First-principles data

Sr21La6O26 [#71] was studied in DFT-r2SCAN, where its ΔR between polarizations at 555 nm equals 5 points. K6ScHf2Te6Cl3 [P-31m] (wavelength: 555, thickness: 200) was studied in r2SCAN+rVV10, where its ΔR between polarizations at 555 nm equals 3 points.